Calculated properties

We ran PET-MAD-S 1.6 (machine-learned potential) on SrAu4Bi4 [I4/m, no. 87] and found that its volume of the conventional unit cell is 495.3 Å³, its number of formula units Z is 2 and its volume per atom is 27.52 Å³.